Calculated properties

Mn3PS8 (R-3m), at 600 K
functional: r²SCAN+rVV10
third- to second-order force ratio F_3/F_2 in percent at classical thermal displacements: 22
percent of heat-carrying phonon scattering due to four-phonon processes: 10
percentage contribution of tunneling to thermal conductivity: 2

Ba3ScIrO6 (R-3c), at 300 K
functional: r²SCAN
third- to second-order force ratio F_3/F_2 in percent at classical thermal displacements: 16
percent of heat-carrying phonon scattering due to four-phonon processes: 4
percentage contribution of tunneling to thermal conductivity: 5

Cu1 In4 Mn1 S8 (R3m), for T = 600 K
functional: r²SCAN
third- to second-order force ratio F_3/F_2 in percent at classical thermal displacements: 29
percent of heat-carrying phonon scattering due to four-phonon processes: 14
percentage contribution of tunneling to thermal conductivity: 18

Be1 Te1 (R-3m), for T = 600 K
functional: r²SCAN+rVV10
third- to second-order force ratio F_3/F_2 in percent at classical thermal displacements: 26
percent of heat-carrying phonon scattering due to four-phonon processes: 17
percentage contribution of tunneling to thermal conductivity: 1

Ag3 Hg2 In3 Te8 (P-4), for T = 300 K
functional: r²SCAN+rVV10
third- to second-order force ratio F_3/F_2 in percent at classical thermal displacements: 24
percent of heat-carrying phonon scattering due to four-phonon processes: 37

rucklidgeite (PbBi2Te4), for T = 300 K
functional: r²SCAN+rVV10
third- to second-order force ratio F_3/F_2 in percent at classical thermal displacements: 23
percent of heat-carrying phonon scattering due to four-phonon processes: 10
percentage contribution of tunneling to thermal conductivity: 12